r²SCAN with spin–orbit coupling gives InSnTe [R-3m] (remark: The undoped crystal's own electrons and holes change the coefficient by 10 μV/K or more up to 10¹⁸ per cm³ at 300 K, up to 10¹⁹ at 600 K and up to 10¹⁹ at 900 K, and the second set's often at heavier doping and lower temperature too. Those values, of which some even have their sign reversed, hang on the gap, and on giving electrons and holes the same relaxation time. r2SCAN usually makes a gap too narrow. HSE06 gives these bands a gap of 0.20 eV) a undoped conductivity over relaxation time (a, 300 K) of 0.14 ×10¹⁸ per Ω m s, a undoped conductivity over relaxation time (a, 600 K) of 0.59 ×10¹⁸ per Ω m s, a undoped conductivity over relaxation time (a, 900 K) of 1.5 ×10¹⁸ per Ω m s, a undoped conductivity over relaxation time (c, 300 K) of 0.53 ×10¹⁸ per Ω m s, a undoped conductivity over relaxation time (c, 600 K) of 1.6 ×10¹⁸ per Ω m s and a undoped conductivity over relaxation time (c, 900 K) of 3.0 ×10¹⁸ per Ω m s. r²SCAN with spin–orbit coupling gives BaAl2Si2 [No. 62] (remark: The undoped crystal's own electrons and holes change the coefficient by 10 μV/K or more up to 10²⁰ per cm³ at 300 K, up to 10²⁰ at 600 K and up to 10²¹ at 900 K, and the second set's often at heavier doping and lower temperature too. Those values, of which some even have their sign reversed, hang on the overlap, and on giving electrons and holes the same relaxation time. r2SCAN can close a real gap. HSE06 gives these bands no gap) a undoped conductivity over relaxation time (a, 300 K) of 15 ×10¹⁸ per Ω m s, a undoped conductivity over relaxation time (a, 600 K) of 17 ×10¹⁸ per Ω m s, a undoped conductivity over relaxation time (a, 900 K) of 19 ×10¹⁸ per Ω m s, a undoped conductivity over relaxation time (b, 300 K) of 35 ×10¹⁸ per Ω m s, a undoped conductivity over relaxation time (b, 600 K) of 39 ×10¹⁸ per Ω m s and a undoped conductivity over relaxation time (b, 900 K) of 46 ×10¹⁸ per Ω m s.